First-principles data

| Compound | Space group | Method | Remark | Result |
|---|---|---|---|---|
| rhombohedral BiTh₂Se | R3̄m, No. 166 | r²SCAN+rVV10 | - | total magnetic moment per formula unit 0.00 μB |
| triclinic CaGe₂O₅ | P1̄, No. 2 | r²SCAN+rVV10 | - | total magnetic moment 0.00 μB per formula unit |
| orthorhombic ZrCuBa₂N₃ | Cmce, No. 64 | r²SCAN | - | net magnetic moment 0.00 μB per formula unit |
| HgCd2TeSe2 | Cmc21 | r²SCAN+rVV10 | - | magnetic moment 0.00 μB per formula unit |
| triclinic SrCaCrP₂O₈ | P1̄, No. 2 | r²SCAN+U | - | total spin moment 0.00 μB/formula unit |
| tetragonal NbTi₂Sb | P4₂/mmc, No. 131 | r²SCAN | - | total spin moment 1.8 μB/formula unit |
| tetragonal PbAlMn | P4/nmm, No. 129 | PBEsol | another spin order may be lower | magnetic moment 2.19 μB per formula unit |
| tetragonal AlPu | P4/mmm, No. 123 | PBEsol+SOC | another spin order may be lower | magnetic moment per formula unit 4.63 μB |
| rhombohedral Ti₂CdPbO₆ | R3̄, No. 148 | r²SCAN | - | net moment per formula unit 0.00 μB |
| tetragonal SnGa₄Sb₂Te | I4̄2m, No. 121 | r²SCAN+rVV10 | - | total spin moment per formula unit 0.00 μB |
| orthorhombic In₂WO₇ | Pna2₁, No. 33 | r²SCAN+rVV10 | - | net magnetic moment 0.00 μB per formula unit |
| Ruddlesden-Popper Fe₂Sr₃O₆ | - | r²SCAN+U | - | net moment 0.00 μB/formula unit |
| monoclinic Mo₈IrSc₇O₃₂ | C2/m, No. 12 | HSE06 | - | magnetic moment per formula unit 0.00 μB |
| monoclinic CuAcSrH₆ | Cm, No. 8 | r²SCANh | - | total magnetic moment 0.00 μB per formula unit |
| orthorhombic FeSi₂ | - | rVV10 | - | total magnetic moment per formula unit 0.00 μB |
| Ni2ZnAs2 | Pnnm | r²SCAN+rVV10 | - | magnetic moment per formula unit 0.00 μB |
| tetragonal BiPd₂Th₂ | P4/mbm, No. 127 | r²SCAN | - | magnetic moment 0.00 μB per formula unit |
| orthorhombic Ta₂O₃F₃ | Pmna, No. 53 | r²SCAN | the magnetic order is undecided | total spin moment per formula unit 0.00 μB |
| rhombohedral SrHfB₂O₆ | R3̄, No. 148 | PBE0 | - | net magnetic moment 0.00 μB/formula unit |
| monoclinic Co₂Ca₂Ge₂N | C2/m, No. 12 | r²SCAN | - | net moment 0.00 μB/formula unit |
| Zr2Fe3Si | Cmcm | r²SCAN | - | total magnetic moment 0.00 μB/formula unit |
| hexagonal Co₂Fe₁₂P₇ | P6̄, No. 174 | r²SCAN | - | total magnetic moment 20.08 μB per formula unit |
| cubic V₂Zn₃O₈ | P4₃32, No. 212 | r²SCAN+U | - | total magnetic moment 0.00 μB per formula unit |
| tetragonal Th₄AsP₂ | I4̄2d, No. 122 | r²SCAN | - | magnetic moment per formula unit 0.00 μB |
| hexagonal Ni₅Pr | P6/mmm, No. 191 | r²SCAN0 | in its own antiferromagnetic order; 4f moments left out | net magnetic moment 0.00 μB/formula unit |
| monoclinic CrSc₂Rb₃S₆ | C2/m, No. 12 | r²SCAN | - | net magnetic moment 3.0 μB/formula unit |
| orthorhombic Cr₃V₁₃Ta₄B₁₆ | Pmmm, No. 47 | r²SCAN | the magnetic order is undecided | net moment 0.76 μB/formula unit |
| trigonal Ti₂Si₂CrC₅ | P3m1, No. 156 | HSE06 | another spin order may be lower | magnetic moment per formula unit 2.0 μB |
| VFe | Imma | LDA | - | total magnetization per formula unit 0.00 μB |
| PbO2 | P-3m1 | r²SCAN+rVV10 | - | net moment per formula unit 0.00 μB |
| monoclinic Ga₃InMg₄Sb₄Se₄ | Pm, No. 6 | r²SCAN+rVV10 | - | net magnetic moment 0.00 μB/formula unit |
| Fe2CoGa | F-43m | r²SCAN | - | magnetic moment 6.42 μB/formula unit |